Calculated properties

| Formula | Space group | System | Method | Remark | Result |
|---|---|---|---|---|---|
| K2ZrTeS2 | Cmcm, no. 63 | - | r²SCAN+SOC | - | spin-splitting energy ΔE (VB) 0.00 meV; k-linear spin-splitting coefficient of the valence band 0.00 eV Å; spin-splitting energy ΔE (CB) 0.00 meV; spin-splitting parameter α of the conduction band 0.00 eV Å |
| Co3InSn5 | P6/mmm, no. 191 | - | r2SCAN | - | cobalt electric field gradient (V_zz) -2.77 ×10²¹ V/m²; (V_xx − V_yy)/V_zz at the Co site 0.57; magnitude of e²qQ/h at the Co site 28.1 MHz; highest NQR transition frequency for Co 5.82 MHz; indium electric field gradient (V_zz) 1.41 ×10²¹ V/m²; (V_xx − V_yy)/V_zz at the In site 0.63 |
| Sr4PtAs2 | I-42d | temperature: 900, bands: hse06, carriers: electrons, doping: 19 | perturbation theory (r²SCAN) | - | electronic dielectric constant supplied to AMSET 10.1 |
| KCa2LaFe2O6(TeO3) | P21 | - | r2SCAN | - | magnetization M 0.00 μB per atom |
| Ag3NbTe2S2 | Cmm2, no. 35 | - | r²SCAN+rVV10 | - | sulfur electric field gradient (V_zz) -4.01 ×10²¹ V/m²; (V_xx − V_yy)/V_zz at the S site 0.15; magnitude of e²qQ/h at the S site 6.73 MHz; highest NQR transition frequency for S 3.38 MHz |
| Ca2Co4B4ON | Cmmm | - | r2SCAN | - | cell volume per atom 10.2 Å³ per atom |
| SiSeS | C2/m | N on Se's site | HSE06 | further charges may be stable | (-1/0) charge transition level above the VBM 0.99 eV; (-1/0) charge transition level below the CBM 2.15 eV |
| LaNiP | P63/mmc | neutral P vacancy, P-rich | r2SCAN | - | unrelaxed formation energy E_f 4.69 eV; ΔM_net 0.0 μB |
| La2Au2Al | C2/m, no. 12 | Al 2p, reference: aluminium, in space group 225 | r2SCAN | - | XPS binding energy referenced to E_F 72.00 eV; core-level shift -0.70 eV; ΔBE (initial-state contribution) -0.59 eV; final-state relaxation component of ΔBE -0.11 eV |
| CuRhSnS4 | Imma, no. 74 | - | r2SCAN | - | static dielectric constant 13.9 |
| CdBe3S3Se | Pmm2, no. 25 | - | PBEsol | - | softest optical mode frequency at q = 0 (negative if unstable) 65.34 cm^-1; average high-frequency dielectric constant 5.920; orientationally averaged refractive index in the long-wavelength limit 2.433 |
| CrFe2Pd6 | Fmmm | - | r2SCAN | - | Cr 3d projected DOS at the Fermi level (states/eV per Cr atom) 0.69; Fe 3d projected DOS at the Fermi level (states/eV per Fe atom) 0.79; Pd 4d projected DOS at the Fermi level (states/eV per Pd atom) 0.33 |
| Sr2Rh4PtB4 | Fmmm | - | r2SCAN | - | bare Drude plasma energy 2.28 eV; minimum unscreened ħω_p over polarizations 1.82 eV; lowest bulk plasmon energy 13.81 eV; −Re(ε)/Im(ε) at a wavelength of 633 nm 0.16; solar absorptance of an opaque sample 48 %; luminous transmittance T_lum for a 10 nm thin film 31 % |
| Pd6Cu2B | Fm-3m, no. 225 | lattice fixed to that of Pd6Ag2B | r2SCAN | - | mean distance to the closest neighbouring atom 2.245 Å; average distance from the Cu site to its 12 nearest neighbors 2.866 Å |
| CsAs2Se3 | Pnma | As vacancy, site 4c at 0.49 0.25 0.78 | HSE06 | - | (+1/+2) charge transition level above the VBM 0.04 eV; (+1/+2) charge transition level below the CBM 2.03 eV |
| La3Cu4Ga2 | C2/m, no. 12 | - | r2SCAN | - | interband contribution to ε_2 at 3 eV 8.6; interband contribution to ε_2 at 5 eV 7.3 |